Simulation summary

Ca$_{3}$InO (P6$_{3}$/mmc) was studied in r2SCAN, where its colour CIELAB (L*) equals 77, its colour CIELAB (a*) equals -5, its colour CIELAB (b*) equals 7 and its colour CIELAB (C*) equals 8. La$_{4}$SiPS$_{2}$ (P2/m) was studied in r2SCAN+rVV10, where its mean Bader charge (La) equals 1.63 e, its mean Bader charge (Si) equals -1.84 e, its mean Bader charge (P) equals -1.79 e and its mean Bader charge (S) equals -1.45 e. Within r2SCAN+rVV10 shifted to the HSE06 gap, Rb$_{3}$AgMg$_{2}$Cl$_{8}$ (P-3m1) is found to have a refractive index at long wavelengths of 1.62, an electronic permittivity of 2.61, a refractive index at 589 nm of 1.64, a birefringence at long wavelengths of 0.026, a birefringence at 589 nm of 0.028 and a Abbe number of 48. Within r2SCAN, BaAl$_{2}$O(BO$_{3}$)$_{2}$ (R32) is found to have a strongest infrared line of 1283 cm-1, a strongest infrared line's intensity of 5189 km/mol, a total infrared intensity of 9351 km/mol and a highest polar longitudinal frequency of 1407 cm-1.